Calculated properties

r2SCAN+D3(BJ) gives At1 Br2 Cl1 [Cmc21] (remark: doubtful: it relaxed to a cell whose proportions differ from the given one's by over 8%) an electron effective mass of 0.80 m_e.
r2SCAN+rVV10 gives a (001)-oriented Ge2 Se1 Te1 surface [Pm] (terminated by Te over Ge and, on the other side, terminated by Ge over Se) a γ_avg of 0.34 J m-2 and an average tensile surface stress (τ_11 + τ_22)/2 of 0.0 N/m.
r2SCAN+rVV10 gives Sb-121 Mossbauer data on Ac1 La1 Sb4 Th2 [P2/m] a site-averaged isomer shift δ_IS (rel. to InSb) of 1.27 mm/s.
SevenNet-0 (machine-learned potential) gives Co2 Ni1 W1 [I4/mmm] a B_0 of 240 GPa.
r2SCAN gives Ag8 Ca1 Pd4 [I4/mmm] a Ca 3d partial density of states at the Fermi level per eV per Ca atom of 0.18, a Pd 4d partial density of states at the Fermi level per eV per Pd atom of 0.23 and an Ag 4d partial density of states at the Fermi level per eV per Ag atom of 0.041.
r2SCAN+rVV10 gives Cu1 K1 Pa1 Te3 [Cmcm] an electron effective mass of 5.90 m_e.
r2SCAN+U predicts that Ca2 Ga1 Mo1 O6 [P21/c] has an RMS atomic displacement (Ca, a axis, 298 K) of 0.083 Å, a root mean square displacement (RMSD) of Ca along the crystallographic b axis at 298 K of 0.081 Å, a √⟨u_c²⟩ of Ca at 298 K of 0.082 Å, an RMS atomic displacement (Ga, a axis, 298 K) of 0.065 Å, a root mean square displacement (RMSD) of Ga along the crystallographic b axis at 298 K of 0.061 Å and a √⟨u_c²⟩ of Ga at 298 K of 0.062 Å.
Boltzmann equation in r2SCAN predicts that Lu2 S3 [R-3c] has a coherence fraction κ_C/(κ_P + κ_C) at 300 K from r2SCAN BTE calculations of 2.03 %, a κ_L,max/κ_L,min at 300 K (r2SCAN, BTE) of 1.29, a lattice thermal conductivity along the least conductive direction at 300 K (BTE, r2SCAN) of 5.93 W/(m K), a r2SCAN Boltzmann-equation mean phonon linewidth relative to frequency at 300 K of 1.73 % and an average lattice thermal conductivity at 300 K (r2SCAN) of 6.5 W/(m K).
r2SCAN gives CmCu2P2 [P-3m1] an enthalpy of formation of -0.77 eV per atom.
r2SCAN+SOC gives Ag2MgHgF6 [R-3] a V/N of 13.6 Å³/atom.
r2SCAN+rVV10 gives Se5 Te1 Y4 [C2/m] a theoretical energy gap of 0.44 eV.
r2SCAN+rVV10 gives Sn0.29In0.28Zr0.25Ga0.18O1.77 glass (remark: a learned potential made the glass) a minimum thermal conductivity at 300 K (Cahill-Pohl model) of 0.98 W/(m K), a high-temperature limit of the Cahill-Pohl minimum thermal conductivity of 1.1 W/(m K), a longitudinal sound speed c_L of 5.33 km/s and a S-wave velocity of 2.75 km/s.